Computed values

Formula; Space group; System; Method; Remark; Highest zone-center phonon [cm⁻¹]
CdAg2SiSTe3; Cm; -; rev-vdW-DF2; without LO-TO splitting; 444
Nb3SbC; Cmcm; -; PET-OMat-S (machine-learned potential); without LO-TO splitting; 658
Al5InP6; R3; -; DFT-PBEsol; without LO-TO splitting; 439
Al5Co4Mn; P4/mmm; -; MACE-MPA-0 (machine-learned potential); without LO-TO splitting; 367
ScGaAl2N4; Cmmm; at 12 GPa; DFT-r2SCAN; without LO-TO splitting; 806
SnAg2MgSSe3; Cm; -; MACE-MPA-0 (machine-learned potential); without LO-TO splitting; 287
MnP2O6; C2/c; -; r2SCAN+U; without LO-TO splitting; 1322
V2CP MAX phase; P6_3/mmc; -; DFT-r2SCAN; without LO-TO splitting; 641